Calculated properties

[r2SCAN+rVV10] RuO2(110)/Sr3Ti2O7(001) interface: shortest distance across = 1.85 Å, interface dipole = 2.09 eV
[r2SCAN meta-GGA] CuMgYP2 (P3m1): elastic constant (C11) = 177 GPa, elastic constant (C12) = 48.0 GPa, elastic constant (C13) = 47.4 GPa, elastic constant (C33) = 86.6 GPa, elastic constant (C44) = 48.9 GPa, elastic constant (C14) = 5.7 GPa
[r2SCAN+rVV10] BaNa2GeTe4 (I-42m): mean Bader basin volume (Na) = 10.8 Å³, mean Bader basin volume (Ba) = 28.5 Å³, mean Bader basin volume (Ge) = 19.4 Å³, mean Bader basin volume (Te) = 47.0 Å³
[HSE06 hybrid DFT] Ge2TeSe (R-3m): calculated least direct gap = 0.53 eV, calculated band gap with spin-orbit coupling = 0.43 eV, calculated least direct gap with spin-orbit coupling = 0.43 eV
[HSE06+D3] orthorhombic InS: net magnetic moment = 0.00 μB/atom
[r2SCAN+rVV10] VCe2K2S6 (C2/m): electron mass (along b) = 26 m_e, electron mass (along a) = 48 m_e
[r2SCAN meta-GGA] HfSrS3 (C2/m): mean electron effective mass = 0.78 m_e
[DFT-LDA] ZnRu3Ta8 (P4/mmm): density of states within about 0.4 eV of the Fermi level = 0.763 states/eV per atom
[r2SCAN meta-GGA] Ag7Pd2Ca3 (R-3m): plasma frequency = 5.13 eV, rms Fermi velocity = 7.31 ×10⁵ m/s, resistivity times mean free path = 14.3 ×10⁻¹⁶ Ω m², lowest plasma frequency = 5.09 eV, highest plasma frequency = 5.21 eV, resistivity times mean free path along best axis = 13.6 ×10⁻¹⁶ Ω m²
[HSE06 hybrid DFT] double perovskite WMgSr2O6 (I4/m), F on the O site (FO), site 8h at 0.22 0.29 0 (remark: further charges may be stable): transition level above valence band (+1/0) = 3.96 eV, transition level below conduction band (+1/0) = 0.50 eV
[r2SCAN+rVV10] Gd2PoS2 (P-3m1): Neel temperature = 7.1 K, mean field temperature = 12 K, Curie Weiss temperature = -17 K, magnon bandwidth = 1.1 meV, fastest magnon speed = 0.60 km/s, slowest magnon speed = 0.29 km/s
[r2SCAN+rVV10] ordered TiTe1.5S0.5 (C2/m): shear modulus = 19 GPa, Young's modulus = 46 GPa